Computed values

Formula  Space group  Method  Result
C16 Zr2Rh  -  PET-OMAD-S (machine-learned potential)  volume of the unit cell 229.8 Å³; number of formula units Z 4
zirconium titanate (ZrTiO4)  #13  r2SCAN  volume of the unit cell 127.2 Å³; number of atoms in the cell 12